Calculated properties

Formula	Symmetry	Theory	Remark	Result
Hf8Mo3WPb4	I4/mmm	DFT (PBEsol)	-	unit-cell volume 638.9 Å³; number of atoms in the cell 32
TiNiGeV	Pmn21	PET-OMat-S (machine-learned potential)	-	cell volume V 111.4 Å³; number of formula units Z 2; volume per atom 13.93 Å³
ZrGe2Si3O12	P1	DFT (PBEsol)	-	cell volume V 254.5 Å³; number of atoms in the cell 18
L12 NiPt3	Pm-3m	EAM (force field)	not the ground state	unit-cell volume (Z = 1) 55.49 Å³; volume per atom 13.87 Å³
Cs2HgCdBr6	P-3m1	r2SCAN+rVV10	-	unit cell volume 339.3 Å³; number of atoms in the cell 10
NbTiMo2	Cmmm	AM05	-	cell volume V (8 atoms) 127.3 Å³
PtNi3Ga4	R3	PW91	-	conventional cell volume (hexagonal axes) 325.1 Å³; number of atoms in the cell 24
Y2Co2Al	Immm	DFT (r2SCAN)	-	cell volume V 191.2 Å³; number of formula units Z 2
BaNiS2O8	R-3	DFT (PBEsol)	-	unit cell volume (hexagonal axes, Z = 3) 440.9 Å³
Nb4W3	Cm	DFT (r2SCAN)	-	cell volume (14 atoms) 237.5 Å³
CaMg3	P63/mmc	DFT (r2SCAN)	-	unit cell volume 214.3 Å³; number of atoms in the cell 8
Ba2SrCaZr4O12	I4/mmm	DFT (r2SCAN)	-	cell volume (40 atoms) 579.7 Å³
Mg2OsH6	P-3m1	DFT (r2SCAN)	-	unit-cell volume (9 atoms) 95.58 Å³; volume per atom 10.62 Å³
fcc Y	Fm-3m	optB88-vdW	-	unit-cell volume 125.6 Å³; number of atoms in the cell 4
β-HgS	F-43m	PET-MAD-S 1.6 (machine-learned potential)	-	unit cell volume 209.2 Å³; number of formula units Z 4
ScMg2Sb	P4/mmm	PET-OMAD-S (machine-learned potential)	-	volume of the conventional unit cell 86.24 Å³; number of formula units Z 1